Within PBEsol, Ga<sub>2</sub>O<sub>3</sub> (Ia-3, cubic) (at 4.5 GPa) is found to have a calculated smallest direct gap of 2.758 eV. As measured, Ga2O3 (β, C2/m) at ambient pressure has a smallest direct gap of 4.9 eV (ARPES).
Within r2SCAN, Ga<sub>3</sub>RhTi<sub>4</sub> (P4/mmm, tetragonal) is found to have a width of the hyperbolic region of 0.00 eV and a mean interband ε″ (800–2500 nm) of 41.
AlH<sub>6</sub>Nd (R-3m, rhombohedral) was studied in r2SCAN, where its first-neighbor distance r(Al–H) equals 1.72 angstrom and its first-neighbor distance r(Nd–H) equals 2.38 angstrom.
LaSi<sub>2</sub>Zn<sub>2</sub> (P4/nmm, tetragonal) was studied in r2SCAN, where its elastic constant C<sub>11</sub> equals 123 GPa, its elastic constant C<sub>12</sub> equals 58.1 GPa, its elastic constant C<sub>13</sub> equals 64.6 GPa, its elastic constant C<sub>33</sub> equals 149 GPa, its elastic constant C<sub>44</sub> equals 53.6 GPa and its elastic constant C<sub>66</sub> equals 40.8 GPa.